YbLa₂O₄ in Fd-3m, cubic by DFT-r2SCAN => cell volume V 1028 Å³, number of formula units Z 8, volume per atom 18.35 Å³
In₂CoAgAu₂ in P-4m2, tetragonal by DFT-r2SCAN (remark: not the ground state) => volume of the conventional unit cell 126.0 Å³, number of formula units Z 1
InPS₂Te₂ in C2, monoclinic by PBE+D3(BJ) => conventional cell volume 351.5 Å³, number of formula units Z 2
FeNb₅ in C2/m, monoclinic by DFT-r2SCAN => cell volume V 203.3 Å³, number of atoms in the cell 12, volume per atom 16.94 Å³
Ti₂RaO₅ in Pnma, orthorhombic by DFT-HSE06 => volume of the conventional unit cell 473.9 Å³, number of atoms in the cell 32
In2B2PSb3 in R3m by DFT-r2SCAN => conventional cell volume (hexagonal axes, 24 atoms) 572.3 Å³
TaSbO₅ in I4mm, tetragonal by DFT-PBEsol => cell volume V (Z = 2) 259.6 Å³
Co in Fm-3m by DFT-PBE => volume of the conventional unit cell (4 atoms) 43.50 Å³, volume per atom 10.88 Å³
SnZnAs₂ in R3m, rhombohedral by SevenNet-l3i5 (machine-learned potential) => conventional cell volume (hexagonal axes) 316.0 Å³, number of formula units Z 3, volume per atom 26.33 Å³
Hg5S4Te in I-4m2 by DFT-r2SCAN => unit cell volume 555.8 Å³, number of atoms in the cell 20
GaSc₂N₃ in P-6m2, hexagonal by DFT-r2SCAN => cell volume V 151.3 Å³, number of atoms in the cell 12
BaAg2Pb2 in I4/mmm by PET-OMAD-S (machine-learned potential) => volume of the conventional unit cell (Z = 2) 281.9 Å³
Hg4Se3S in P-43m by Stillinger-Weber (force field) => volume of the unit cell (8 atoms) 218.8 Å³
AlGaSb₂ in P3m1, trigonal by DFT-PBEsol => volume of the conventional unit cell (4 atoms) 115.8 Å³
NiHfZrSi₃ in Amm2, orthorhombic by DFT-PBEsol => cell volume 190.1 Å³, number of atoms in the cell 12, volume per atom 15.84 Å³
Pb₂RbAsBr₂ in P-6m2, hexagonal by DFT-PBEsol => unit-cell volume 194.8 Å³, number of formula units Z 1, volume per atom 32.47 Å³
Pt₄SrSb₆ in C2/c, monoclinic by DFT-r2SCAN => conventional cell volume (Z = 4) 1080 Å³
Al₂Ga₂N₃As in Pm, monoclinic by DFT-PBEsol => unit cell volume 105.9 Å³, number of formula units Z 1, volume per atom 13.23 Å³
PbLa in I4₁/amd, tetragonal by DFT (LDA) => unit cell volume (8 atoms) 236.9 Å³
rock-salt CdTe in Fm-3m by DFT-PBEsol => volume of the conventional unit cell (8 atoms) 216.3 Å³
Al₂BiLaO₆ in R32, rhombohedral by DFT-PBEsol => unit-cell volume (hexagonal axes, Z = 3) 325.0 Å³
Cu₄Si₂S₄TeSe in Cm, monoclinic by DFT-HSE06 => conventional cell volume 474.3 Å³, number of formula units Z 2, volume per atom 19.76 Å³
NbSc₂MgO₅N in P1, triclinic by DFT-r2SCAN => volume of the conventional unit cell 114.8 Å³, number of formula units Z 1, volume per atom 11.48 Å³
SnZrS₄ in P-3m1, trigonal by DFT (LDA) => volume of the conventional unit cell (6 atoms) 127.6 Å³